r²SCAN with HSE06's shift run on melt-quenched amorphous Si₀.₇₈B₀.₁₂Al₀.₁O₁.₄₇N₀.₂₈ (remark: a learned potential made the glass) finished: calculated Tauc band gap = 6.213 eV, refractive index (633 nm) = 1.546
r²SCAN run on Tl₃Pd₅(3 1 3̄) (space group No. 15) finished: E_vac − E_F = 4.25 eV
r²SCAN run on Pt₄GeTe₅ (space group No. 166) finished: bulk modulus B_0 = 105 GPa
HSE06 run on Y₂NdNa₃S₆ (space group No. 12) (remark: 4f levels left out) finished: calculated minimum vertical gap between the valence and conduction bands = 3.53 eV
HSE06 run on Al₃Ni₂Ce (space group No. 191) finished: density of electronic states g(E) within roughly 0.4 eV on either side of the Fermi level = 0.537 states/eV per atom
r²SCAN with HSE06 band edges run on In₄Sc₂O₉ (space group No. 165), Cl substituting for O, site 12g at 0.04 0.36 0.92, in the growth that favours it most (remark: further charges may be stable) finished: formation energy (charge 0, Fermi level at VBM) = 2.89 eV
DD-RSH-CAM run on CaIn2S4 (space group Cccm), Li on Ca's site (remark: further charges may be stable) finished: (0/-) level relative to the valence band maximum = 0.56 eV, (0/-) level's depth below the conduction band minimum = 3.03 eV
HSE06+SOC run on PdBaAs₂ (space group No. 63), electron transport finished: (S²σ/τ)_max at T = 600 K = 0.0043 ×10¹⁰ W/(m K² s), (S²σ/τ)_max at T = 900 K = 0.73 ×10¹⁰ W/(m K² s)
r²SCAN run on Y₃CSb (space group No. 63) finished: magnetic moment per atom = 0.00 μB per atom
r²SCAN+SOC run on MgAgAs-type PtErSb, electron transport (remark: The undoped crystal's own electrons and holes change the coefficient by 10 μV/K or more up to 10¹⁸ per cm³ at 600 K and up to 10¹⁹ at 900 K, and the second set's often at heavier doping and lower temperature too. Those values hang on the gap, and on giving electrons and holes the same relaxation time. In the DFT code and without spin-orbit coupling, HSE06 gives these bands a gap of 0.67 eV) finished: thermopower at 300 K for a doping level of 1e+18 cm⁻³ = -104 uV/K, thermopower at 300 K for a doping level of 1e+19 cm⁻³ = -63 uV/K, thermopower at 300 K for a doping level of 1e+20 cm⁻³ = -126 uV/K, thermopower at 300 K for a doping level of 1e+21 cm⁻³ = -71 uV/K
PBEsol run on HfBi₂SrO₆ (space group No. 146), at 3 GPa finished: lowest Γ-point phonon frequency excluding acoustic modes (imaginary reported as negative) = 85.51 cm^-1
r²SCAN run on RuSnBa₃O₇ (space group No. 107) finished: modulus of the Ru atomic spin moment with SO coupling = 1.14 μ_B, net μ_spin (SOC) = 2.06 μB per formula unit